Calculated properties

Crystal & Symmetry & Theory & Cell volume (12 atoms) [Å³] & Volume per atom [Å³] \\
\hline
ZnWO4 & P2/c & DFT-HSE06 & 133.2 & 11.10 \\